Computed values

Al2Fe3Mn (Cmmm, #65) | r2SCAN | states at the Fermi level 0.47 per eV per atom
WZr2Si2 (P4/mbm, #127), +2.4% isotropic strain within the (001) plane | HSE06 | calculated band gap 0.0 eV
CoAc2CeO6 (P21/c, #14) | HSE06 | calculated least direct gap 3.32 eV | calculated band gap with spin-orbit coupling 3.20 eV
C34H38N4O2 (P-1, #2) | r2SCAN+rVV10 | volume 9 Å³ per atom
HfGeS (I4/mmm) | r2SCAN | calculated band gap 0.0 eV
Pt6VSb (P4/mmm, #123) | r2SCAN (remark: metallic, and in good metals electrons carry most of the heat) | bulk over shear modulus 3.73 | longitudinal sound speed 4.09 km/s | transverse sound speed 1.82 km/s | mean sound speed 2.05 km/s | Debye temperature 244 K | minimum lattice thermal conductivity 0.68 W/(m K)
GaSr2BaO4F (I4/mcm, #140), vanadium substitutional on Ga | r2SCAN with HSE06 band edges (remark: further charges may be stable) | transition level above valence band (+2/+1) 2.76 eV | transition level below conduction band (+2/+1) 2.97 eV | transition level above valence band (+1/0) 3.75 eV | transition level below conduction band (+1/0) 1.98 eV | transition level above valence band (0/-1) 5.03 eV | transition level below conduction band (0/-1) 0.70 eV
CrBiF5 (C2/c, #15) | r2SCAN+U | energy above hull 136 meV/atom | density 5.13 g/cm³ | formation energy with spin-orbit coupling -2.521 eV/atom
AgCdAsO4 (I-4), on the lattice of AgZnAsO4 | M06 | calculated smallest direct gap 3.719 eV
Cu2RhO6Se (C2/c, #15) | r2SCAN+U | electrons per atom (filled shells, Cu 3d) 9.5 | band centre from the Fermi level (filled shells, Cu 3d) -2.67 eV | electrons per atom (filled shells, Rh 4d) 7.1 | band centre from the Fermi level (filled shells, Rh 4d) -3.28 eV | electrons per atom (filled shells, Se 4p) 1.7 | band centre from the Fermi level (filled shells, Se 4p) -7.26 eV
Pb2PdAgPt4 (I4/mmm, #139) | HSE12s+SOC | volume 17 Å³ per atom
In2Mg2CaSr (P-3m1, #164) | r2SCAN | quadrupole coupling size (Ca) 0.299 MHz | highest NQR line (Ca) 0.064 MHz | field gradient Vzz (Mg) 1.59 ×10²¹ V/m² | field gradient's asymmetry (Mg) 0.00 | quadrupole coupling size (Mg) 7.67 MHz | highest NQR line (Mg) 2.30 MHz